Computed values

Crystal	Symmetry	System	Theory	Remark	Result
rock-salt ErAs	-	conduction-band electrons	HSE06 hybrid DFT	-	peak τ-scaled power factor σS²/τ at 300 K 2.0 ×10¹⁰ W/(m K² s); peak τ-scaled power factor σS²/τ at 600 K 7.8 ×10¹⁰ W/(m K² s); peak τ-scaled power factor σS²/τ at 900 K 16 ×10¹⁰ W/(m K² s)
Al5La4Ca	#123	-	r2SCAN meta-GGA	-	interband ε2 at 0.5 eV 22; interband ε2 at 0.75 eV 24; interband ε2 at 1 eV 34; interband ε2 at 1.25 eV 40; interband ε2 at 1.5 eV 35; interband ε2 at 2 eV 25
SnCdGeAsP (100)	#1	-	r2SCAN meta-GGA	perhaps lowered by a distortion	surface energy γ 0.7 J/m2
CsScGeSe3	P21/m	-	r2SCAN+rVV10	-	E_hull 11 meV per atom; energy of cohesion 4.23 eV per atom; density 4.53 g/cc
rock-salt CaTe	-	temperature: 600 K	r2SCAN+rVV10	-	frequency below which phonons contribute 50% of κL in 100 nm grains 67 cm⁻¹; frequency below which phonons contribute 90% of κL in 100 nm grains 99 cm⁻¹
PbMoB2O6	#148	-	r2SCAN+U	-	asymptotic Curie temperature 30 K
TiEuO3	#221	-	HSE06 hybrid DFT	-	spin contribution to the Eu magnetic moment 6.82 Bohr magnetons
TaO2	#88	-	r2SCAN meta-GGA	-	atomic volume 12 Å^3/atom